First-principles data

Calculations on intermetallic VPd2 (Immm) ((010) in-plane biaxial strain of +2%) with DFT (PBEsol) yield a density of states within about 0.2 eV of the Fermi energy of 0.853 states/eV per atom, an average band velocity magnitude at EF of 3.766 10⁵ m/s, a strain energy of 6.394 meV atom⁻¹ and a mean biaxial stress (tension positive) of 3.487 GPa.

Calculations on intermetallic MgZr9In2 (P4/mmm) with DFT (r2SCAN) yield an incompressibility of 93 GPa.

With r2SCAN+rVV10, we obtain for monoclinic TaS3 (P21/m) (remark: without LO-TO splitting) a highest Γ-point phonon frequency of 508 cm-1.

With r2SCAN+U, we obtain for the lead iron fluoride PbFe2F8 (I-42m) a valence-band separation Ev1 − Ev2 within the VBM spin channel of 1.09 eV.

With r2SCAN+rVV10, we obtain for Mg4N2S (Fd-3m) a density of 2.55 g/cm³, a ΔE vs. competing phases of 5 meV atom⁻¹ and an E_coh per atom of 4.01 eV per atom.

With DFT (r2SCAN), we obtain for a neutral Sc vacancy (site 1 of 3) in Sc5S7 (C2/m) (36-atom cell) an average outward movement of the atoms coordinating the defect site of 0.001 angstrom and a largest displacement of a host atom of 0.181 angstrom.

With DFT (r2SCAN), we obtain for the lanthanum tungsten oxide La2W3O12 (C2/c) a hole eff. mass (9° from a) of 3.6 m₀, an effective mass of holes at 9° to the ab-plane normal of 5.1 m₀ and a hole eff. mass (b direction) of 14 m₀.

With optB88-vdW, we obtain for the potassium rhodium selenide KRhSe2 (P-3m1) an electron band mass of 0.35 m₀.

With DFT (r2SCAN), we obtain for the yttrium lanthanum silicide YLaSi2 (Amm2) (cell parameters taken from CaLaSi2) a calculated band-gap energy of 0.00 eV.

With DFT (PBEsol), we obtain for a neutral nitrogen vacancy defect in zirconium nitride Zr4N (Pm-3m) (40-atom simulation cell) a density of states within about 0.4 eV of the Fermi energy of 0.885 states/eV per atom.

Calculations on Al vacancy in AlTaO4 (I41md) with r2SCAN with HSE06 band edges yield a (+2/0) CTL above the VBM of 0.67 eV, a (+2/0) CTL below the CBM of 3.61 eV, a (-2/-3) CTL above the VBM of 1.01 eV and a (-2/-3) CTL below the CBM of 3.27 eV.

With DFT (r2SCAN), we obtain for the (011) intermetallic CaYAu2Ga4 surface (Amm2) (outermost layer Ca, subsurface Au) an E_vac − EF of 2.75 eV.

With DFT (r2SCAN), we obtain for CdIn4C4H10F12 (R3m) a magnetization M of 0.00 Bohr magnetons per atom.

Calculations on BaThI6 (Cc) with r2SCAN+rVV10 yield an atomic volume of 48.1 Å^3/atom.

With r2SCAN+rVV10, we obtain for amorphous (SiO2)0.758(Y2O3)0.242 (remark: a learned potential made the glass) a Cahill–Pohl κ_min at room temperature of 0.98 W/m-K, a high-T Cahill-Watson-Pohl minimum thermal conductivity of 1.1 W/m-K, a vL of 5.42 km s⁻¹ and a transverse sound velocity vt of 2.92 km s⁻¹.

Calculations on the barium lanthanum selenide BaLa2Se4 (Cmcm) (temp. 300 K) with r2SCAN+rVV10 yield a cutoff frequency for 50% of the phonon heat transport in 100 nm grains of 61 cm-1 and a cutoff frequency for 90% of the phonon heat transport in 100 nm grains of 154 cm-1.